DFT results

## CoAsS [Pmn2$_{1}$, orthorhombic]
PBEsol results
cell volume V: 85.64 Å³
number of atoms in the cell: 6

## intermetallic WPt$_{2}$Co [Ama2, orthorhombic]
SevenNet-0 (machine-learned potential) results
unit cell volume: 232.1 Å³
number of formula units Z: 4

## Tb$_{5}$CoSb$_{2}$ (terbium cobalt antimonide) [Pnma, orthorhombic]
r2SCAN+rVV10 results
cell volume (Z = 4): 834.2 Å³

## FrCu3S2 [P-3m1]
PBEsol results
unit cell volume: 162.8 Å³
number of atoms in the cell: 6
volume per atom: 27.13 Å³

## CdAg$_{2}$SiTe$_{3}$S [Cm, monoclinic]
r2SCAN+rVV10 results
unit cell volume: 453.9 Å³
number of formula units Z: 2

## NaMgNiF$_{6}$ (sodium magnesium nickel fluoride) [P-31c, trigonal]
PBE+U results
cell volume V: 210.4 Å³
number of formula units Z: 2
volume per atom: 11.69 Å³

## trigonal NaLiZnSe₂ [P3m1]
PBEsol results
volume of the conventional unit cell: 103.1 Å³
number of formula units Z: 1
volume per atom: 20.63 Å³

## MnCo2PtNi4 [P4/mmm]
HSE06 results
remark: doubtful
cell volume (Z = 1): 98.07 Å³

## vacancy-ordered double perovskite PtRb$_{2}$Br$_{6}$ [Fm-3m, cubic]
CHGNet 0.3.0 (machine-learned potential) results
volume of the conventional unit cell: 1201 Å³
number of formula units Z: 4

## intermetallic V$_{8}$Sn [I4/mmm, tetragonal]
r2SCAN results
volume of the conventional unit cell (Z = 2): 256.3 Å³

## GaAlO$_{3}$ (gallium aluminum oxide) [R32, rhombohedral]
PBEsol results
volume of the conventional unit cell (hexagonal axes): 549.0 Å³
number of formula units Z: 12

## HgSnS$_{3}$ (mercury tin sulfide) [R-3, rhombohedral]
PBE+D3(BJ) results
unit cell volume (hexagonal axes): 679.2 Å³
number of formula units Z: 6
volume per atom: 22.64 Å³